DFT results

We ran PBEsol on In2GaAs3 [I-4m2] and found that its cell volume V is 315.4 Å³ and its number of atoms in the cell is 12.
We ran r2SCAN+D3(BJ) on Cu2GeP4Sn [I-4] and found that its cell volume V (16 atoms) is 311.4 Å³.
We ran MS0 on AuI2K [P63/mmc] and found that its cell volume V is 445.5 Å³, its number of atoms in the cell is 8 and its volume per atom is 55.69 Å³.
When AgNi7 [Fm-3m] is calculated with r2SCAN-L, the cell volume V is 369.7 Å³ and the number of formula units Z is 4.